Calculated properties

Compound & Symmetry & Functional & Remark & Result \\
\hline
Ag4C2SO5 & Pm & r²SCAN+D4 & - & cell volume 161.6 Å³; number of atoms in the cell 12 \\
In$_{3}$AlAsSb$_{3}$ & P3m1, No. 156 & HSE12s & - & cell volume (8 atoms) 254.6 Å³ \\
NbV2MoO6 & R3 & DFT-PBEsol & doubtful & cell volume (hexagonal axes, 30 atoms) 308.8 Å³ \\
In3AlN2SbP & Cm & DFT-r2SCAN & - & cell volume 331.6 Å³; number of atoms in the cell 16 \\
Cs$_{3}$TaS$_{2}$Se$_{2}$ & Fmm2, No. 42 & DFT-PBEsol & - & cell volume (Z = 4) 1202 Å³ \\
ordered Sn$_{0.25}$Si$_{0.75}$ & Cm, No. 8 & DFT-PBEsol & - & cell volume 370.9 Å³; number of atoms in the cell 16 \\
nickel copper oxide NiCuO$_{6}$ & R$\bar{3}$, No. 148 & DFT-PBEsol & - & cell volume (hexagonal axes, Z = 3) 207.2 Å³ \\
barium yttrium copper germanide BaYCu$_{2}$Ge$_{2}$ & P$\bar{3}$m1, No. 164 & DFT (LDA) & - & cell volume (Z = 1) 124.8 Å³ \\
hafnium ruthenium tantalum oxide HfRuTaO$_{7}$ & P2/c, No. 13 & r²SCAN+rVV10 & - & cell volume 464.0 Å³; number of atoms in the cell 40 \\
Cu3Au-type TiIr$_{3}$ & - & PET-OMAD-S (machine-learned potential) & - & cell volume (4 atoms) 56.23 Å³ \\
In$_{3}$AsP$_{2}$ & Cc, No. 9 & DFT-PBEsol & - & cell volume (24 atoms) 630.6 Å³ \\
rubidium gadolinium oxide Rb$_{3}$GdO$_{3}$ & I$\bar{4}$3m, No. 217 & PBE+U & - & cell volume 1502 Å³; number of formula units Z 8 \\
GeSi$_{5}$ & P3m1, No. 156 & rSCAN & - & cell volume (Z = 1) 123.3 Å³; volume per atom 20.54 Å³ \\
gold antimonide Au$_{2}$Sb$_{3}$ & R$\bar{3}$m, No. 166 & r²SCAN+D4 & - & cell volume (hexagonal axes, 30 atoms) 719.4 Å³ \\
Hf$_{4}$Pt$_{2}$NiPdGe$_{4}$ & Cm, No. 8 & DFT-HSE06 & - & cell volume (Z = 2) 439.7 Å³ \\
titanium chromium nitride Ti$_{2}$CrN$_{3}$ & P$\bar{3}$m1, No. 164 & DFT-PBEsol & - & cell volume (Z = 1) 53.92 Å³ \\